Simulation summary

At the r2SCAN with hybrid band edges level, the interface between a-Hf0.9Er0.1O1.95 and GaN (remark: a learned potential made the glass; 4f levels left out) shows a valence-band offset ΔEv (barrier for holes) of 1.10 eV. At the hybrid DFT (HSE06) level, a La vacancy defect in hexagonal La3CuSiS7 (P6_3, hexagonal) shows a (+2/+1) CTL above the VBM of 0.26 eV, a (+2/+1) CTL below the CBM of 2.41 eV, a (+1/−2) CTL above the VBM of 0.85 eV, a (+1/−2) CTL below the CBM of 1.82 eV, a (−2/−3) CTL above the VBM of 1.27 eV and a (−2/−3) CTL below the CBM of 1.40 eV. According to r2SCAN+U shifted to the HSE06 gap, tetragonal CrTiSnO6 (P4_2nm, tetragonal) has a n(0) of 2.42, an optical dielectric constant of 5.85, an index of refraction n for 589 nm light of 2.72, an optical anisotropy Δn in the long-wavelength limit of 0.022, a birefringence value (Δn) at λ = 589 nm of 0.001 and a direct absorption onset at α = 1 μm⁻¹ of 1.90 eV. At the r2SCAN+rVV10 level, monoclinic SrAgNpTe3 (P2_1/m, monoclinic) shows a magnetic moment of 0.67 μB/atom. At the DFT (PBEsol) level, monoclinic Pd3Au2Al (C2/m, monoclinic) shows a DOS within ~0.4 eV of EF of 0.298 states/eV per atom. At the r2SCAN+rVV10 with HSE06 band edges level, an In-on-As antisite defect in wurtzite InAs (in the growth environment that most promotes this defect) shows a ΔEf(q = -2) with the Fermi energy at the VBM of 3.26 eV. At the r2SCAN + spin-orbit coupling level, hole carriers in rhombohedral Te (R-3, rhombohedral) (remark: The undoped crystal's own electrons and holes change the coefficient by 10 μV/K or more up to 10¹⁸ per cm³ at 600 K and up to 10²⁰ at 900 K, and the second set's often at heavier doping and lower temperature too. Those values hang on the gap, and on giving electrons and holes the same relaxation time. r2SCAN usually makes a gap too narrow. HSE06 gives these bands a gap of 0.77 eV) shows a 600 K Seebeck coefficient when doped to 1e+18 carriers per cubic centimeter of 367 uV/K, a 600 K Seebeck coefficient when doped to 1e+19 carriers per cubic centimeter of 474 uV/K, a 600 K Seebeck coefficient when doped to 1e+20 carriers per cubic centimeter of 289 uV/K and a 600 K Seebeck coefficient when doped to 1e+21 carriers per cubic centimeter of 116 uV/K. According to the RPA on formation and cohesion (on r2SCAN's orbitals), tetragonal Mg4TeSe3 (I-42m, tetragonal) has a formation energy from exact exchange plus RPA correlation (EXX+RPA) of -1.41 eV per atom and a cohesive energy E_coh from ACFDT-RPA of 3.26 eV per atom. According to hybrid DFT (HSE06), interstitial F at the Si/Si0.75Ge0.25(001) interface (1.66×10¹⁴ cm⁻²) (remark: the alloy is an ordered stand-in) has an E(interstitial in Si0.75Ge0.25 bulk) − E(main interface site) of 0.07 eV, an interstitial site energy at the interface, referenced to the main interface site of 0.00 eV and an energy of an interstitial in bulk Si relative to the main interface site of 0.02 eV. At the PET-MAD-S 1.6 (machine-learned potential) level, tetragonal Zr4V4SnGe3 (I4mm, tetragonal) shows a polycrystalline shear modulus in the Voigt-Reuss-Hill approximation of 46.38 GPa, a Young's modulus E in the Hill approximation of 124.5 GPa, a highest Γ-point phonon frequency of the simulation cell of 289.3 1/cm, an energy of mixing ΔE_mix (reference states: ZrVSn and ZrVGe, both in space group P4/nmm) of 20.26 meV atom⁻¹, a Poisson's ratio from the Hill-averaged bulk and shear moduli of 0.342 and a longitudinal wave velocity of the polycrystalline aggregate of 5.227 km/s. At the DFT (PBEsol) level, Ti substituting for Sc (next to 5 Cl and 1 Co) in rhombohedral Sc7CoCl12 (R-3, rhombohedral) (1 of 14 replaced) shows a total spin moment ms of the cell of 1 μ_B and a maximum local spin moment of 0.494 μ_B. At the hybrid DFT (HSE06) level, α-VO(SO4) shows a computed band gap of 3.38 eV.